DFT results

C₁₈H₁₀Cl₂ (P1̄) by r²SCAN+rVV10 shifted to the HSE06 gap -> computed absorption onset relative to the band gap 0.05 eV, E_onset (direct absorption, α = 10/μm) 2.13 eV, α_dir(589 nm) 8.3 per μm, photovoltaic efficiency limit of a 0.5 μm film from direct optical transitions 18.9 %
Cs2Pb(SO4)2 (R-3m) by r²SCAN shifted to the HSE06 gap -> static refractive index n(0) 1.72, electronic contribution to the dielectric constant 2.96, optical constant n at 589 nm 1.74, static electronic birefringence 0.003, 589 nm birefringence 0.004, Vd 53
kesterite Cu₂BeSnSe₄, point defect Hᵢ, defect formation energy minimized over growth conditions by r²SCAN with HSE06 band edges -> formation energy (charge +1, Fermi level at VBM) 1.08 eV, formation energy (charge 0, Fermi level at VBM) 2.15 eV, formation energy (charge -1, Fermi level at VBM) 2.99 eV
MnO4 (P2/m), spins ferromagnetic by rev-vdW-DF2 -> DOS within ~0.4 eV of EF 0.431 states/eV per atom, spin polarisation near the Fermi level 55.52 %, largest local spin magnetic moment μ_spin 2.083 μ_B
Ca₂Au₃Bi (P6/mmm), point defect Mg_Ca (next to 8 Au, 4 Bi and 2 Ca), Mg doping level: 8.33% by DFT-r2SCAN (remark: doubtful: the k-mesh, or the interpolation on it, may be too coarse) -> lattice parameter along the a axis 9.651 Å, unit-cell edge length c 3.564 Å, atomic volume change ΔΩ/Ω0 -1.043 %
Zr₆Al₂P (P6̄2m) by DFT-PBEsol -> cell volume per atom 19.9 A^3/atom
Hf₂Co₂Au (P4/mbm) by HISS -> DOS within ~0.2 eV of EF 0.559 states/eV per atom
hureaulite (Mn₅(HPO₄)₂(PO₄)₂·4H₂O) by r²SCAN+U -> effective density of states for holes at room temperature 4e+20 per cm³, energy separation to the next valence band of the same spin 0.00 eV, energy distance to the opposite-spin VBM 0.36 eV
MoNi4 on diamond(001) by r²SCAN with HSE06 band edges (remark: this method failed its lab check) -> n-type Schottky barrier 4.40 eV, p-type Schottky barrier 0.90 eV
TaMn₄Rh (F4̄3m) by DFT-r2SCAN -> largest local spin moment inside an integration sphere 2.94 μ_B, energy difference E_non-AM − EAM between the most stable non-altermagnetic and altermagnetic orders -2.2 meV per magnetic atom
Mn₈Al (Fmmm), double counting: fixed, bands: r2scan, kelvin: 600 by r²SCAN+DMFT at 600 K with a fixed double counting -> spectral weight on magnetic ions normalised to the total at the poorer edge of the DMFT energy gap, assigned 0 if there is no gap or a broad band sets it 0.00 %, mean persistent Mn moment (DMFT) 2.93 μ_B
Ca₂Ga₂O₅ (Ima2) by DFT-r2SCAN -> incompressibility 145 GPa
ScSb₃Te₆ (R3̄m) by r²SCAN+rVV10 -> magnetic moment per atom 0.00 μB/atom
LaY₂Cu₃O₆ (C2/m) by DFT-r2SCAN (remark: doubtful) -> harmonic average of the effective mass of holes over crystal directions 2.569 m₀
Sc2Zr3TaN6 (C2/m) by DFT-r2SCAN -> occupation n_3d per Sc atom 1.5, mean energy of the filled scandium 3d states measured from the Fermi level -4.37 eV, occupation n_4d per Zr atom 2.4, mean energy of the filled zirconium 4d states measured from the Fermi level -4.32 eV, occupation n_5d per Ta atom 3.2, mean energy of the filled tantalum 5d states measured from the Fermi level -4.43 eV
ZrV₂B₄ (Immm) by DFT-r2SCAN -> N(EF) 0.19 per eV per atom
La₄CoTe (C2/c) by DFT-r2SCAN -> occupation n_5s per Te atom 1.6, mean energy of the filled tellurium 5s states measured from the Fermi level -12.06 eV, occupation n_5p per Te atom 4.3, mean energy of the filled tellurium 5p states measured from the Fermi level -3.97 eV
chalcopyrite silver aluminium sulfide(110) slab (I4̄2d), top layer S, then AgAl, from the bulk band edges by DFT-HSE06 -> surface ionization energy 6.89 eV
TlBaCu₂Cl₆ (C2/c) by r²SCAN+U+rVV10 -> electric field gradient Vzz at Tl 3.14 ×10²¹ V/m², asymmetry parameter of the electric field gradient at Tl 0.06, electric field gradient Vzz at Ba 4.32 ×10²¹ V/m², asymmetry parameter of the electric field gradient at Ba 0.85, absolute value of the nuclear quadrupole coupling constant of barium 24.7 MHz, frequency of the uppermost Ba NQR line 13.7 MHz
NbNiP₈ (P3̄1c) by DFT-r2SCAN -> C11 252 GPa, C12 60.5 GPa, C13 58.5 GPa, C33 273 GPa, C44 100 GPa, C15 16.9 GPa
MgPt2 (C2/m) by DFT-r2SCAN -> interband ε2 at 0.5 eV 77, interband ε2 at 0.75 eV 68, interband ε2 at 1 eV 49, interband ε2 at 1.25 eV 33, interband ε2 at 1.5 eV 26, interband ε2 at 2 eV 18
CsTlNbCl6 (C2/c) by r²SCAN+rVV10 shifted to the HSE06 gap -> computed absorption onset relative to the band gap 0.10 eV, E_onset (direct absorption, α = 10/μm) 4.16 eV, α_dir(589 nm) 0.00 per μm, photovoltaic efficiency limit of a 0.5 μm film from direct optical transitions 8.9 %
open-framework silicon (Si24) (Cmcm), -0.8% uniaxial deformation along [010] by DFT-PBEsol -> computed band gap Eg 0.35 eV [measured: unstrained Si (orthorhombic o-Si24 (CAS zeolite type), Cmcm): band gap = 1.3 eV (quasidirect, approximate)]
Sr₃Ta₆Si₄O₂₆ (P6̄2m), point defect N_O, 3g site at (0.71, 0, 0.5), under growth conditions most favorable to the defect by r²SCAN with HSE06 band edges (remark: further charges may be stable) -> E_form (EF at midgap) 2.34 eV